| Formula | Symmetry | System | Method | Defect's deepest level, from the nearer band edge [eV] | Defect's donor level, below the conduction-band bottom [eV] | Defect's acceptor level, above the valence-band top [eV] | Formation energy of interstitial H⁺ at the valence-band top [eV] |
|---|---|---|---|---|---|---|---|
| orthorhombic PdS2 | Pbca | interstitial H | r²SCAN+rVV10, against HSE06's band edges | 0.39 | 0.47 | 0.39 | 1.07 |